| Compound | Space group | Case | Functional | Result |
|---|---|---|---|---|
| Ti5Mo4Fe | #123 | - | r2SCAN | near-Fermi-level density of states (DOS, window half-width ≈ 0.2 eV) 1.302 states/eV per atom |
| K4(O2)F6 | #2 | - | HSE06 | computed Eg^dir 1.47 eV; computed band-gap energy (incl. SOC) 1.42 eV |
| PdAu5Cu4 | Cmmm | - | PBEsol+DMFT | largest paramagnetic-state d-shell local moment at long times 0.000 μ_B; largest unscreened (instantaneous) d-shell local moment 0.591 μ_B; quasiparticle mass renormalization 1.002 |
| Mg2HgTe3 | #9 | (13-3) face | r2SCAN+rVV10 | surface energy 0.40 J/m2 |